Formula, Space group, System, Theory, Remark, net spin moment [μ_B/atom], experimental value
Na2Ru(OH)6, P-3, -, r2SCAN+rVV10, -, 0.00, -
La2CoNi3, R-3m, -, r2SCAN, -, 0.00, -
Ti4Mn3Al, P4/mmm, -, r2SCAN, the magnetic order is undecided, 0.20, -
WRuCo4, F-43m, -, HSE06, -, 1.32, -
BaCaHg4, P6/mmm, -, r2SCAN, -, 0.00, -
CaYNiF7, P21, -, r2SCAN+U, -, 0.00, -
AgRhO3, R-3, -, r2SCAN, -, 0.00, -
RbCoSe2, C2/c, -, r2SCAN, -, 0.00, -
Sr3Mn2VO9, P2/c, -, r2SCAN+U, -, 0.00, -
Sr5O4, I4/mmm, -, r2SCAN, -, 0.00, -
Ti3PbB, Pm-3m, on the lattice of Ti3GaB, mBEEF, -, 0.00, -
Fe2O3, I212121, -, r2SCAN+U, -, 0.50, Fe2O3 (maghemite (γ)): saturation moment per atom = 0.5 μB
Ce3MnBi5, P63/mcm, -, r2SCAN+rVV10, -, 0.75, -
SrFeSi2O6, P63/mcm, -, r2SCAN+U, -, 0.00, -
Pt2FeGe, Fmmm, -, r2SCAN, -, 0.00, -
In2MnHgF6, Fm-3m, -, rev-vdW-DF2, -, 0.30, -
Ta2TiVO8, Cmmm, -, LDA+U, -, 0.24, -
Li4ZnTeO6, C2/m, -, HSE06, -, 0.00, -
Ta2CrSe6, C2/m, "2D sheet, 1 layer", HSE06, -, 0.28, -
Fe2Co3Ni, C2/m, -, rVV10, -, 1.73, -
Ti4V5Mo3B8C4, Amm2, -, r2SCAN, -, 0.00, -
Ag3Tc4O16, P-4, -, r2SCAN, the magnetic order is undecided, 0.04, -
Ti5B2Se, I4/mcm, -, r2SCAN, -, 0.00, -
CoPt2Al4, R-3m, -, r2SCAN, -, 0.00, -
Ag16RhSn7Se16S8, Pm, -, r2SCAN+rVV10, -, 0.00, -
NiSnSb2S6, C2/m, -, r2SCAN+rVV10, -, 0.00, -
Cr(BF4)2, C2/c, -, r2SCAN+U, -, 0.36, -
Na2CeCuCl8, P-1, -, r2SCAN+U+rVV10, -, 0.00, -
Zr4CoPdAs2, Pm, -, r2SCAN, -, 0.00, -
Pt3Ni2Cd, P4/mmm, -, MS0, -, 0.48, -
Cr4AgHgSe8, F-43m, -, PBEsol, -, 0.79, -
U4Tc7Si6, Im-3m, -, r2SCAN, -, 0.16, -